Calculated properties

r²SCAN run on orthorhombic Ir₂FeW in Pmmm finished: nearest neighbours (Ir–Ir) = 2.66 Å, nearest neighbours (Fe–Ir) = 2.68 Å, nearest neighbours (W–Ir) = 2.72 Å